DFT results

r²SCAN predicts that Ca4AuGa in C2/c has a Fermi-level DOS projected onto Ca 3d orbitals (per eV per Ca atom) of 0.54, a Fermi-level DOS projected onto Au 5d orbitals (per eV per Au atom) of 0.034, a Fermi-level DOS projected onto Ga 4s orbitals (per eV per Ga atom) of 0.035 and a Fermi-level DOS projected onto Ga 4p orbitals (per eV per Ga atom) of 0.98.

r²SCAN predicts that Ba5AgIn4 in P4/mmm has an ε″ (interband, 3 eV) of 4.7 and an ε″ (interband, 5 eV) of 3.6.

GGA-PBEsol gives RbLiTeBr4Cl2 in C2 (remark: without LO-TO splitting) a maximum zone-center phonon frequency (no LO-TO splitting) of 285 1/cm.

RPA@r2SCAN predicts that GeS2 in P42/nmc has an E_form of -0.50 eV atom⁻¹. When GeS2 (phase not stated) is measured, the formation enthalpy is -125.4 kJ/mol (298 K).

HSE06 + spin-orbit coupling predicts that electrons as charge carriers in Sr2Ca2BiSbO in I4mm has a maximum power factor per unit relaxation time (PF/τ) for Seebeck magnitudes ≥ 100 μV/K at 900 K of 12 ×10¹⁰ W/(m K² s).

r2SCAN+U gives Li4NiPd3O8 in C2/m a ΔE_hull of 78 meV per atom and a D_calc of 5.69 g/cm3.

r²SCAN gives ScMnCoSi2 in I-4m2 a stiffness matrix element C11 of 220 GPa, a stiffness matrix element C12 of 98.2 GPa, a stiffness matrix element C13 of 93.8 GPa, a stiffness matrix element C33 of 264 GPa, a stiffness matrix element C44 of 84.2 GPa and a stiffness matrix element C66 of 85.0 GPa.

r2SCAN+rVV10 gives C16H13NO7Zn in P-1 an E_form of -0.46 eV atom⁻¹.